Within r2SCAN, WCu3 (P-1) is found to have a cell volume V of 1022 Å³ and a number of formula units Z of 20.
Within SOGGA, Ca3W2O9 (R-3m) is found to have a cell volume V (hexagonal axes) of 497.5 Å³, a number of formula units Z of 3 and a volume per atom of 11.85 Å³.
GaAl3As2P2 (P3m1) was studied in MS-B86bl, where its cell volume V (8 atoms) equals 176.4 Å³.
silver indium molybdate (C2) was studied in HSE06, where its cell volume V (72 atoms) equals 973.4 Å³.